Formula & Space group & Functional & Result \\
\hline
CuGd$_{2}$S$_{4}$Tl & Cmcm, orthorhombic & r2SCAN & V$_{zz}$(Cu) -2.06 ×10²¹ V/m²; EFG asymmetry (Cu) 0.63; magnitude of C$_{Q}$(Cu) 11.0 MHz; frequency of the uppermost Cu NQR line 5.83 MHz \\
Cs2Li2PuS4 & C2/m & r2SCAN+rVV10 & V$_{zz}$(Cs) -7.99 ×10²¹ V/m²; EFG asymmetry (Cs) 0.02; magnitude of C$_{Q}$(Cs) 0.662 MHz; frequency of the uppermost Cs NQR line 0.142 MHz; V$_{zz}$(Li) 0.057 ×10²¹ V/m²; EFG asymmetry (Li) 0.84 \\
ordered PbI$_{1.5}$Cl$_{0.5}$ & P-3m1, trigonal & r2SCAN+rVV10 & V$_{zz}$(I) 3.49 ×10²¹ V/m²; EFG asymmetry (I) 0.96; magnitude of C$_{Q}$(I) 58.0 MHz; frequency of the uppermost I NQR line 15.4 MHz; V$_{zz}$(Cl) -3.22 ×10²¹ V/m²; EFG asymmetry (Cl) 0.00 \\
Pd$_{8}$SbSe$_{2}$ & C2/m, monoclinic & r2SCAN & V$_{zz}$(Sb) -4.40 ×10²¹ V/m²; EFG asymmetry (Sb) 0.06; magnitude of C$_{Q}$(Sb) 57.8 MHz; frequency of the uppermost Sb NQR line 17.3 MHz; V$_{zz}$(Se) -6.10 ×10²¹ V/m²; EFG asymmetry (Se) 0.36 \\
Ag$_{3}$Cu$_{8}$Y & R3m, rhombohedral & r2SCAN & V$_{zz}$(Y) -0.93 ×10²¹ V/m²; EFG asymmetry (Y) 0.00 \\
CaZn$_{2}$ & Imma, orthorhombic & r2SCAN & V$_{zz}$(Ca) 1.06 ×10²¹ V/m²; EFG asymmetry (Ca) 0.39; magnitude of C$_{Q}$(Ca) 1.04 MHz; frequency of the uppermost Ca NQR line 0.220 MHz; V$_{zz}$(Zn) 2.38 ×10²¹ V/m²; EFG asymmetry (Zn) 0.90 \\
Al$_{7}$Ir$_{5}$Y$_{6}$ & P6$_{3}$/mcm, hexagonal & r2SCAN & V$_{zz}$(Y) 4.00 ×10²¹ V/m²; EFG asymmetry (Y) 0.49 \\
C$_{26}$H$_{24}$CuF$_{2}$N$_{4}$O$_{8}$ & P-1, triclinic & r2SCAN+rVV10 & V$_{zz}$(Cu) -10.5 ×10²¹ V/m²; EFG asymmetry (Cu) 0.17; magnitude of C$_{Q}$(Cu) 55.8 MHz; frequency of the uppermost Cu NQR line 28.1 MHz; V$_{zz}$(F) 27.5 ×10²¹ V/m²; EFG asymmetry (F) 0.19 \\
Ge$_{2}$KO$_{9}$V$_{3}$ & P6$_{3}$/mmc, hexagonal & r2SCAN+U & V$_{zz}$(K) -3.34 ×10²¹ V/m²; EFG asymmetry (K) 0.03; magnitude of C$_{Q}$(K) 4.87 MHz; frequency of the uppermost K NQR line 2.44 MHz; V$_{zz}$(Ge) 3.36 ×10²¹ V/m²; EFG asymmetry (Ge) 0.15 \\
PrAlSi2 & P-3m1 & r2SCAN & V$_{zz}$(Al) -0.07 ×10²¹ V/m²; EFG asymmetry (Al) 0.00; magnitude of C$_{Q}$(Al) 0.245 MHz; frequency of the uppermost Al NQR line 0.074 MHz \\
IrNiY$_{2}$ & P2$_{1}$/m, monoclinic & r2SCAN & V$_{zz}$(Ni) -2.52 ×10²¹ V/m²; EFG asymmetry (Ni) 0.97; magnitude of C$_{Q}$(Ni) 9.87 MHz; frequency of the uppermost Ni NQR line 5.65 MHz \\
Mo$_{3}$TiVW & P2$_{1}$/m, monoclinic & r2SCAN & V$_{zz}$(Ti) -0.48 ×10²¹ V/m²; EFG asymmetry (Ti) 0.47; magnitude of C$_{Q}$(Ti) 2.87 MHz; frequency of the uppermost Ti NQR line 0.600 MHz; V$_{zz}$(V) -0.40 ×10²¹ V/m²; EFG asymmetry (V) 0.14 \\
Ir$_{6}$Mg$_{5}$Ta & Immm, orthorhombic & r2SCAN & V$_{zz}$(Ta) 2.51 ×10²¹ V/m²; EFG asymmetry (Ta) 0.54; magnitude of C$_{Q}$(Ta) 193 MHz; frequency of the uppermost Ta NQR line 40.0 MHz \\
F$_{3}$InMn & Pm-3m, cubic & r2SCAN+U & V$_{zz}$(Mn) 0.00 ×10²¹ V/m²; V$_{zz}$(In) 0.00 ×10²¹ V/m²; V$_{zz}$(F) 5.54 ×10²¹ V/m²; EFG asymmetry (F) 0.00 \\
O$_{8}$Tc$_{2}$Yb & P-3m1, trigonal & r2SCAN+rVV10 & V$_{zz}$(Tc) 5.43 ×10²¹ V/m²; EFG asymmetry (Tc) 0.00; magnitude of C$_{Q}$(Tc) 16.9 MHz; frequency of the uppermost Tc NQR line 2.82 MHz \\
F$_{7}$K$_{3}$Mo & Cm, monoclinic & r2SCAN+U & V$_{zz}$(Mo) 8.23 ×10²¹ V/m²; EFG asymmetry (Mo) 0.29; magnitude of C$_{Q}$(Mo) 4.38 MHz; frequency of the uppermost Mo NQR line 1.29 MHz \\